Simulation summary

Q: What does DFT-r2SCAN give for Zr4C2As (Cmcm)?
A: The number of electrons outside the atoms per formula unit is 0.03.

Q: What does DFT-r2SCAN give for Ga₂FeSe₄ (P4̄2m, no. 111)?
A: The maximum phonon wavenumber is 290 cm⁻¹, the highest longitudinal-optic mode frequency at the Brillouin zone centre is 289 cm⁻¹, the DOS-weighted average phonon frequency ωav is 161 cm⁻¹, the Debye temperature from the mean phonon frequency is 309 K, the largest frequency gap in the phonon band structure is 14 cm⁻¹ and the zero-point energy is 29.9 meV atom⁻¹.

Task: estimate the DFT-r2SCAN result for the (10-10) surface of Sc3Hf2Sb3 (P63/mcm).
Answer: workfunction 3.38 eV

Q: What does DFT-PBEsol give for Cu substituting for Cd in CdHg3STe3 (R3m) (1 in 4)?
A: The substitutional energy is 0.84 eV.

Task: estimate the r²SCAN+rVV10 result for Ba6Sb2PN (P21/c).
Answer: elastic constant C46 2.1 GPa

Task: estimate the DFT-r2SCAN result for Rh₂SmB₂C (I4/mmm, no. 139).
Answer: unscreened plasma frequency 4.61 eV, Fermi velocity vF (rms) 5.48 ×10⁵ m/s, ρ0λ product 14.0 ×10⁻¹⁶ Ω m², lowest free-carrier plasma energy 4.30 eV, largest principal plasma frequency 4.76 eV and ρλ product along the best axis 13.3 ×10⁻¹⁶ Ω m²

Q: What does DFT-PBEsol give for SnYbLi (P6̄m2, no. 187) (lattice fixed to that of LiYbPb) (remark: 4f levels left out)?
A: The computed band-gap energy is 0.00 eV.

Q: What does DFT-r2SCAN give for Ga₄Zn₃NiSr₂ (P4̄m2, no. 115)?
A: The Sr 4d partial density of states at the Fermi level per eV per Sr atom is 0.55, the Ni 3d partial density of states at the Fermi level per eV per Ni atom is 0.81, the Zn 3d partial density of states at the Fermi level per eV per Zn atom is 0.015, the Ga 4s partial density of states at the Fermi level per eV per Ga atom is 0.063 and the Ga 4p partial density of states at the Fermi level per eV per Ga atom is 0.51.

Q: What does DFT-HSE06 give for C substituting for Si at the Y₃Si₅(0001)/Si(111) interface (at a coverage of 1.3 × 10¹⁴ atoms cm⁻²) (remark: another sort of site lies lower; an idealized interface; the same calculation in r2SCAN failed its lab check)?
A: The substitutional impurity energy in the bulk of the silicon, referenced to the principal interfacial site is 0.06 eV, the relative energy (Si site in the 3rd Si atomic layer vs. main interface site) is 0.00 eV, the interfacial interstitial energy relative to the main interface site is 0.02 eV and the substitutional impurity energy on the silicon site in the bulk region of Y₃Si₅, referenced to the principal interface site is 0.79 eV.

Q: What does MACE-MPA-0 (machine-learned potential) give for TiSiC2 (P-4m2) (-2% uniaxial strain along [001])?
A: The lowest zone-center optical phonon frequency (negative if imaginary) is 124.7 cm⁻¹.

Q: What does r²SCAN+rVV10 give for Fm-3m Rh(111) on C2/c Y2SiO5(11-1)?
A: The shortest distance across the interface is 2.03 Å and the interfacial dipole energy is 1.94 eV.

Task: estimate the vdW-DF-cx result for LaOs2 (P63/mmc).
Answer: ΔEf -0.05 eV atom⁻¹

Q: What does DFT-r2SCAN give for the (100) surface plane of Nb₄HfN₅ (I4/m, no. 87) (7.0 Å slab)?
A: The specific surface energy is 1.96 J m-2.

Task: estimate the DFT-r2SCAN result for Ag₃Y₂ (Fdd2, no. 43).
Answer: optical absorption per unit volume of a small spherical particle in water between 400 and 700 nm 35 μm²/μm³ and optical absorption per unit volume of a small spherical particle in water between 700 and 1350 nm 4.4 μm²/μm³

Task: estimate the r²SCAN+rVV10 result for Pd₂Pt (Cmcm, no. 63).
Answer: atomic volume 14.8 A^3/atom

Q: What does DFT-r2SCAN give for Ti₂₀Se₁₉ (P1, no. 1)?
A: The magnetization is 0.025 T and the spin polarisation at the Fermi level is 9 %.